Calculated properties

We ran MACE-MPA-0 (machine-learned potential) on orthorhombic PtFe₂CrZr₈ (C222, #21) and found that its unit cell volume (24 atoms) is 466.6 Å³ and its volume per atom is 19.44 Å³.